DFT results

HSE06 with spin–orbit coupling predicts that BiOSe (#139) has an intrinsic conductivity per unit relaxation time (σ/τ) at T = 600 K of 0.0048 ×10¹⁸ per Ω m s and an intrinsic conductivity per unit relaxation time (σ/τ) at T = 900 K of 0.14 ×10¹⁸ per Ω m s.
r²SCAN predicts that MnCo2PtN (P4/mmm) has a resistivity × MFP, worst axis of 16.1 ×10⁻¹⁶ Ω m² and a charge-current spin polarization Pj of 13 %.
r²SCAN gives LiInP2O7 (#4) (at T = 600 K) a κL of 1.6 W m-1 K-1, an isotopically pure lattice thermal conductivity of 1.6 W m-1 K-1, a κph with boundary scattering for 100 nm grains of 1.4 W m-1 K-1, a thermal diffusivity of the lattice of 0.56 mm²/s, an isochoric heat capacity Cv of 2.82 MJ/(m³ K) and an anharmonic linewidth/frequency (heat-capacity-weighted, %) of 6.3.
r²SCAN gives Zn2GaSbO6 (R3) (at 300 K) a phonon thermal conductivity in the a direction inside one 100 nm grain of 4.3 W m-1 K-1, a κL along b in a single 100 nm grain of 4.3 W m-1 K-1 and a lattice contribution to the thermal conductivity along c within one grain of size 100 nm of 4.2 W m-1 K-1.
r²SCAN+rVV10 gives TaN(10-10) (P-6m2) on a GaO2H(100) substrate (remark: this method failed a lab check: work of separation) an interface separation energy of 1.17 J/m2.
HISS gives In2Ga3BP6 (Pmm2) (on the lattice of In2Ga3BAs6) a theoretical direct band gap of 1.466 eV.
r²SCAN predicts that Pd6Pt2Al (#136) has a PDOS(EF) of palladium 4d orbitals per eV per atom of Pd of 1.12, a PDOS(EF) of platinum 5d orbitals per eV per atom of Pt of 1.34 and a PDOS(EF) of aluminum 3p orbitals per eV per atom of Al of 0.16.
r²SCAN gives CuGaS2 (#31) an incompressibility of 78 GPa. Experiment gives CuGaS2 (chalcopyrite, I-42d) a bulk modulus of 96 GPa.